Simulation summary

MACE-MPA-0 (machine-learned potential) predicts that ZrSiGe2O8 (P-1) has a unit cell volume (Z = 1) of 120.8 Å³ and a volume per atom of 10.07 Å³.

r²SCAN predicts that CsGeSbI6 (P312) has a unit cell volume of 455.9 Å³ and a number of formula units Z of 1.

SevenNet-l3i5 (machine-learned potential) gives Co2LaGe2 (I4/mmm) a unit cell volume (10 atoms) of 173.2 Å³ and a volume per atom of 17.32 Å³.

PBEsol gives delafossite ScCuO2 (R-3m) a unit cell volume (hexagonal axes) of 151.3 Å³ and a number of formula units Z of 3.

r²SCANh gives pyrochlore Ti2Y2O7 (Fd-3m) a unit cell volume (Z = 8) of 1022 Å³.

r²SCAN gives V3Te2 (I4/mmm) a unit cell volume (10 atoms) of 209.7 Å³.

OFR2 predicts that MgHgZn2S4 (Cm) has a unit cell volume of 344.4 Å³ and a number of atoms in the cell of 16.

r²SCAN gives Au3Ag2Pd5Mg2 (C2/m) a unit cell volume of 387.0 Å³, a number of formula units Z of 2 and a volume per atom of 16.12 Å³.